{"compound": "tetragonal Zr2MnFe", "space_group": "P4/mmm", "method": "r2SCAN meta-GGA", "log moment slope with log volume": 1.30, "hydrostatic bulk modulus [GPa]": 90.7}
{"compound": "trigonal ZrVNbN3", "space_group": "P3m1", "system": "using the ZrTiNbN3 cell parameters", "method": "r2SCAN meta-GGA", "lowest optical phonon at the zone centre (negative if imaginary) [cm⁻¹]": 105.5}
{"compound": "trigonal Ta3Se4S2", "space_group": "P3m1", "method": "r²SCAN+rVV10", "states at the Fermi level [per eV per atom]": 0.45}
{"compound": "monoclinic NaHClBr", "space_group": "Cm", "system": "tellurium substituting for bromine, 1 out of 9", "method": "RS-DDH", "remark": "doubtful", "calculated widest gap near the Fermi level [eV]": 3.574}
{"compound": "3C-carborundum", "system": "complex formed by oxygen substituting for carbon and boron substituting for carbon", "method": "HSE06 hybrid DFT", "remark": "shallow levels aren't counted", "only stable charge [e]": 1}
{"compound": "(101) tetragonal Ruddlesden–Popper La-4310 surface", "system": "O termination above NiO, O and La", "method": "r2SCAN meta-GGA", "work function [eV]": 4.18}
{"compound": "trigonal MnPtTeO6", "space_group": "P-31c", "method": "r²SCAN+U", "field gradient Vzz (Mn) [×10²¹ V/m²]": -0.80, "field gradient's asymmetry (Mn)": 0.00, "quadrupole coupling size (Mn) [MHz]": 6.35, "highest NQR line (Mn) [MHz]": 1.91, "field gradient Vzz (Te) [×10²¹ V/m²]": 7.28, "field gradient's asymmetry (Te)": 0.00}
{"compound": "monoclinic V5Pt", "space_group": "C2/m", "method": "r2SCAN meta-GGA", "absorption of a small sphere in water (400 to 700 nm) [μm²/μm³]": 10, "absorption of a small sphere in water (700 to 1350 nm) [μm²/μm³]": 3.2}
{"compound": "orthorhombic PtGeO4", "space_group": "Fdd2", "system": "temperature: 300", "method": "Boltzmann equation in the hybrid HSE06", "mean lattice thermal conductivity in HSE06 at 300 K [W/(m K)]": 37.8, "lattice thermal conductivity in its worst direction at 300 K by the Boltzmann equation in HSE06 [W/(m K)]": 29.80, "ratio of the best direction's lattice thermal conductivity to the worst's at 300 K by the Boltzmann equation in HSE06": 1.80, "mean width of the phonons, as a share of their frequency, at 300 K by the Boltzmann equation in HSE06 [%]": 0.62, "share of the lattice thermal conductivity that is tunnelling between modes at 300 K by the Boltzmann equation in HSE06 [%]": 1.27}
{"compound": "orthorhombic Ti8WSn2", "space_group": "Immm", "method": "r2SCAN meta-GGA", "electrons per atom (filled shells, Ti 3d)": 2.9, "band centre from the Fermi level (filled shells, Ti 3d) [eV]": -1.38, "electrons per atom (filled shells, W 5d)": 5.2, "band centre from the Fermi level (filled shells, W 5d) [eV]": -2.03, "electrons per atom (filled shells, Sn 5s)": 1.4, "band centre from the Fermi level (filled shells, Sn 5s) [eV]": -8.29}
{"compound": "amorphous La81Si19 oxide", "method": "r²SCAN with HSE06's shift", "remark": "a learned potential made the glass", "calculated Tauc gap [eV]": 5.230, "refractive index at 633 nm": 1.998}
{"compound": "CoAs2O6", "space_group": "P-31m", "system": "at 600 K", "method": "r²SCAN+U", "cubic forces at classical thermal displacements percent of harmonic": 14, "four phonon percent of heat carrying phonons scattering": 9, "tunnelling percent of conductivity": 5}
{"compound": "monoclinic CsBa2Cl5", "space_group": "P21/c", "method": "r²SCAN+rVV10", "energy above hull [meV/atom]": 1, "cohesive energy [eV/atom]": 4.33, "density [g/cm³]": 3.78}
{"compound": "tetragonal Ba2MnNbO6", "space_group": "I4/mmm", "method": "r²SCAN with spin–orbit coupling", "orbital moments (spins along c, Mn) [μB]": -0.026, "orbital moments (spins along [1 −1 0], Mn) [μB]": -0.004}
{"compound": "cubic ScPtBi", "space_group": "F-43m", "method": "r2SCAN meta-GGA", "remark": "without scattering by electrons", "lattice thermal conductivity along a at 300 K by the Boltzmann equation in r2SCAN [W/(m K)]": 12.02, "lattice thermal conductivity along b at 300 K by the Boltzmann equation in r2SCAN [W/(m K)]": 12.02, "lattice thermal conductivity along c at 300 K by the Boltzmann equation in r2SCAN [W/(m K)]": 12.02, "mean lattice thermal conductivity with one isotope of each element at 300 K by the Boltzmann equation in r2SCAN [W/(m K)]": 12.06, "lattice thermal conductivity in its best direction at 300 K by the Boltzmann equation in r2SCAN [W/(m K)]": 12.02}
{"compound": "monoclinic In16SnSe8S15", "space_group": "Cm", "method": "HSEsol", "volume [Å³ per atom]": 29.9}
{"compound": "cubic SrIrSi", "space_group": "P213", "method": "r2SCAN meta-GGA", "states at the Fermi level per eV per atom of its element (Sr 4d)": 0.51, "states at the Fermi level per eV per atom of its element (Ir 5d)": 0.61, "states at the Fermi level per eV per atom of its element (Si 3p)": 0.68}
{"compound": "SrBeAsH", "space_group": "P3m1", "method": "r2SCAN meta-GGA", "electron mass (in the ab plane) [m_e]": 0.44, "electron mass (along c) [m_e]": 0.99}
{"compound": "tetragonal Li2TlAsS4", "space_group": "I-42m", "method": "r2SCAN meta-GGA", "hole mass (in the ab plane) [m_e]": 0.54, "hole mass (along c) [m_e]": 1.9}
{"compound": "trigonal HfZr3SSe7", "space_group": "P3m1", "method": "evGW0@r²SCAN", "calculated smallest direct gap [eV]": 1.897}
{"compound": "monoclinic Cr4Mn2Ga3N3", "space_group": "C2/c", "method": "r2SCAN meta-GGA", "states at the Fermi level per eV per atom of its element (Cr 3d)": 0.39, "states at the Fermi level per eV per atom of its element (Mn 3d)": 0.21, "states at the Fermi level per eV per atom of its element (Ga 4s)": 0.026, "states at the Fermi level per eV per atom of its element (Ga 4p)": 0.19, "states at the Fermi level per eV per atom of its element (N 2p)": 0.054}
{"compound": "monoclinic TaCo3CuAs4", "space_group": "Pm", "method": "r²SCAN+rVV10", "energy above competing phases [meV/atom]": 56, "cohesive energy [eV/atom]": 4.67}
{"compound": "orthorhombic potassium chromate(V) (K3CrO4)", "space_group": "Fmm2", "method": "r²SCAN+U", "electron mass (along b) [m_e]": 7.6, "electron mass (along c) [m_e]": 10, "electron mass (along a) [m_e]": 42}
{"compound": "YScTa2Ge2", "space_group": "P4mm", "method": "r2SCAN meta-GGA", "remark": "metallic, and in good metals electrons carry most of the heat", "bulk over shear modulus": 2.04, "longitudinal sound speed [km/s]": 4.69, "transverse sound speed [km/s]": 2.55, "mean sound speed [km/s]": 2.85, "Debye temperature [K]": 312, "minimum lattice thermal conductivity [W/(m K)]": 0.74}